First-principles data

LaGa2Ge2 (No. 164), (11-20)-oriented surface, 8.8 Å thick film by DFT-HSE06 → calculated E_gap 0.00 eV
Li3Y2ScSe6 (No. 12) by DFT-r2SCAN → E_above_hull 6 meV/atom, atomisation energy per atom 4.59 eV atom⁻¹, crystal density 4.44 g/cm^3
In6Te5S (No. 8) by r2SCAN+D3(BJ) → direction-averaged hole mass m_h (harmonic mean) 0.212 m₀, highest phonon frequency at q = 0 for the cell used in the calculation 263.4 cm⁻¹, enthalpy of mixing ΔH_mix from the R-3m end members InTe and InS 11.35 meV/atom
CaLa2Cu (No. 166) by DFT-r2SCAN → density of states within about 0.2 eV of the Fermi energy 1.335 states/eV per atom, Fermi-surface average of v_F 2.122 10⁵ m/s
ThCr2Ge2 (No. 139), P = 7.5 GPa by r2SCAN+rVV10 → magnetization M 0.00 μB per atom
CaLaPTe (No. 160) by HSE12 → calculated E_gap 1.58 eV
Sr3Cr2TiO9 (No. 5) by r2SCAN+U → vibrational Helmholtz energy A_vib at 50 K 62 meV/atom, vibrational Helmholtz energy A_vib at 100 K 60 meV/atom, vibrational Helmholtz energy A_vib at 200 K 51 meV/atom, vibrational Helmholtz energy A_vib at 298 K 34 meV/atom, vibrational Helmholtz energy A_vib at 600 K -55 meV/atom, vibrational Helmholtz energy A_vib at 1000 K -229 meV/atom
Ba2In4Ga3Bi (No. 115) by DFT-r2SCAN → mean Bader charge on barium atoms 1.27 e, mean Bader charge on indium atoms -0.16 e, mean Bader charge on gallium atoms -0.46 e, mean Bader charge on bismuth atoms -0.54 e
C3H11AlOSi (No. 15) by r2SCAN+rVV10 → c-axis hole mass m_h,c 2.0 m₀, b-axis hole effective mass 20 m₀
Zn2Mn3O8 (P63mc) by r2SCAN+U → cell volume per atom 10.2 Å³ per atom
cobalt tribromide (No. 12) by r2SCAN+U+rVV10 → mean Bader basin volume V_Bader of Co 10.6 Å3, mean Bader basin volume V_Bader of Br 30.5 Å3
LaPd5Sn2 (No. 71) by DFT-r2SCAN → absorption cross section per particle volume (C_abs/V) for a small sphere immersed in water, 400 to 700 nm 21 μm²/μm³, absorption cross section per particle volume (C_abs/V) for a small sphere immersed in water, 700 to 1350 nm 5.5 μm²/μm³
MnPdRhO6 (No. 163) by DFT-r2SCAN → cell volume per atom 9.8 Å³ per atom
YZrPt6 (No. 123) by DFT-r2SCAN → D(E_F) 0.40 per eV per atom
ErIr3B2 (No. 191) by DFT-r2SCAN → energy below which phonons contribute half of the electrical resistivity at 77 K 6.4 meV
Zr2TaRu (No. 44) by DFT-r2SCAN → mean Bader basin volume V_Bader of Zr 15.4 Å3, mean Bader basin volume V_Bader of Ta 21.0 Å3, mean Bader basin volume V_Bader of Ru 23.3 Å3
YWN3 (Ama2) by r2SCAN with spin–orbit coupling → undoped Seebeck coefficient α at 900 K (scattering rate ∝ DOS) -857 uV/K
Bi2O2ICl2 (No. 2) by DFT-HSE06 → calculated E_gap 1.92 eV
CdZn4Te4Se (No. 44), missing Te atom, 4d site at (0, 0.1, 0.28) by r2SCAN+rVV10 with HSE06 band edges → (2+/0) transition level above the valence band 0.72 eV, (2+/0) transition level below the conduction band 1.31 eV, (0/2-) transition level above the valence band 1.59 eV, (0/2-) transition level below the conduction band 0.43 eV
RhPtAg2Al4 (No. 99) by DFT-PBEsol → crystal density 8.696 g/cm^3, mean NN distance 2.645 Å, length of lattice vector a 3.043 Å, unit-cell parameter c 12.82 Å, Rh-site bond length averaged over the 8 nearest neighbours 2.581 Å
SrPdIn (Pnma) by DFT-r2SCAN → bulk elastic modulus 58 GPa
NaLiTlF5 (No. 15) by DFT-r2SCAN → E_above_hull 44 meV/atom, atomisation energy per atom 3.67 eV atom⁻¹, crystal density 4.76 g/cm^3, energy of formation including the spin-orbit interaction -2.515 eV atom⁻¹
Ba3Ti2O7 (No. 42) by DFT-r2SCAN → spontaneous polarization P_s 26.4 μC/cm2, upper-bound estimate of the polarization reversal barrier E_b 2.4 meV/atom, upper bound on the polar well depth 2.4 meV/atom, upper bound on the theoretical polarization switching field 1.6 MV/cm, excess energy of the non-polar reference phase over the polar crystal 2.4 meV/atom
TiGa2Al (No. 139) by DFT (LDA) → cell volume per atom 14.7 Å³ per atom